formula & symmetry & theory & (ρλ)_max (worst transport axis) [×10⁻¹⁶ Ω m²] \\
\hline
Mg2ZrAu3 & P4/mmm & r²SCAN & 27.6 \\